Calculated properties

Task: estimate the DFT (r2SCAN) result for Ti2CAs (R3m).
Answer: bulk modulus B 174 GPa

Task: estimate the DFT (PBEsol) result for tetragonal Pd2ReTi3 (P4/mmm).
Answer: bulk modulus B 187 GPa

Q: What does DFT (r2SCAN) give for monoclinic In3Bi2O8 (C2/m)?
A: The bulk modulus B is 123 GPa.

Task: estimate the r2SCAN+D3(BJ) result for monoclinic AuPS2 (Pm).
Answer: bulk modulus B 32 GPa

Q: What does DFT (r2SCAN) give for tetragonal Ga5Ni (I4/mcm)?
A: The bulk modulus B is 91 GPa.

Q: What does r2SCAN+rVV10 give for alpha-plumbic oxide (Pbcn)?
A: The bulk modulus B is 125 GPa.
When it is measured, the bulk modulus is 141 GPa (II).

Task: estimate the DFT (r2SCAN) result for cubic Cu4IrTa (F-43m).
Answer: bulk modulus B 234 GPa

Q: What does DFT (r2SCAN) give for Pr4MgCo (F-43m)?
A: The bulk modulus B is 38 GPa.

Q: What does DFT (r2SCAN) give for monoclinic CuZr2Ge (P2_1/m)?
A: The bulk modulus B is 134 GPa.

Q: What does DFT (PBEsol) give for tetragonal Al6Cu3Ni2Pt (I4mm)?
A: The bulk modulus B is 156 GPa.

Task: estimate the DFT (r2SCAN) result for C14 Laves phase Au2K.
Answer: bulk modulus B 62 GPa

Q: What does DFT (PBEsol) give for trigonal V2Cu2MgBaO8 (P-3)?
A: The bulk modulus B is 112 GPa.

Task: estimate the DFT (r2SCAN) result for tetragonal Ga4Au3PtCa2 (P-4m2).
Answer: bulk modulus B 90 GPa

Task: estimate the PET-OMat-S (machine-learned potential) result for tetragonal Ir2NbAlCa (I-4m2).
Answer: bulk modulus B 131 GPa

Task: estimate the r2SCAN+U result for Cr3(P2O7)2 (P-1).
Answer: bulk modulus B 90 GPa

Q: What does DFT (r2SCAN) give for Ag4In (I4/m)?
A: The bulk modulus B is 94 GPa.